Formula, Symmetry, System, Functional, Computed bandgap [eV], measured
Li10SiP2Se12, P42mc, +0.5% uniaxial deformation along [100], hybrid DFT (HSE06), 2.45, -
In2Te3, C2/m, -, r2SCAN+rVV10, 0.96, "In2Te3 (sphalerite, high-temperature, F-43m): band gap 1.0 eV (298 K, approximate)"